With r²SCAN+rVV10, we obtain for Fr2NaSbI6 (space group I4/m, no. 87) a volume of the conventional unit cell (20 atoms) of 891.8 Å³.
Calculations on Fe2PI (space group R-3m, no. 166) with MACE-MPA-0 (machine-learned potential) yield a conventional cell volume (hexagonal axes, Z = 3) of 208.7 Å³.